Cs3KNiO4 (Cm) by HSE06 → volume of the unit cell (18 atoms) 416.1 Å³
tetragonal WTeO6 (P4/mmm) by PET-OMAD-S (machine-learned potential) → volume of the unit cell (Z = 1) 114.7 Å³
orthorhombic ordered Zr0.5Ti0.5Si2 (Amm2) by PET-OMat-S (machine-learned potential) → volume of the unit cell (12 atoms) 187.3 Å³
SrAcMnFeO6 (F-43m) by r²SCAN+U → volume of the unit cell (40 atoms) 474.8 Å³, volume per atom 11.87 Å³
NbMoAlC (P-6m2) by PBEsol → volume of the unit cell 109.5 Å³, number of formula units Z 2
CdGa4Se7 (C2/c) by PBEsol → volume of the unit cell (48 atoms) 1254 Å³
tetragonal PtAgCu2 (P4/mmm) by PBEsol → volume of the unit cell 54.02 Å³, number of formula units Z 1
rhombohedral In2SeS (R3m) by GAM (remark: doubtful: it relaxed to a cell whose proportions differ from the given one's by over 8%) → volume of the unit cell (hexagonal axes) 352.8 Å³, number of formula units Z 3
Cs2BiInI6 (Fm-3m) by r²SCAN+rVV10 → volume of the unit cell (Z = 4) 1922 Å³, volume per atom 48.05 Å³
orthorhombic ZrTaSi2 (Pmmm) by PET-OMAD-S (machine-learned potential) → volume of the unit cell (Z = 1) 65.77 Å³
ferberite (iron tungstate) by r²SCAN+U → volume of the unit cell 135.2 Å³, number of formula units Z 2, volume per atom 11.27 Å³
ZnIn2Se4 (C2) by PET-OMAD-S+D3(BJ) (machine-learned potential) → volume of the unit cell (Z = 2) 351.8 Å³
orthorhombic HgAsP (I212121) by r2SCAN (remark: doubtful) → volume of the unit cell 291.6 Å³, number of formula units Z 4, volume per atom 24.30 Å³
tetragonal YScAlN3 (I4mm) by PBEsol → volume of the unit cell 139.8 Å³, number of atoms in the cell 12
cubic sodium hydride (NaH) (Fm-3m) by r2SCAN → volume of the unit cell 110.2 Å³, number of formula units Z 4
tetragonal ordered PbS0.5Se0.5 (I41/amd) by r2SCAN → volume of the unit cell 449.4 Å³, number of atoms in the cell 16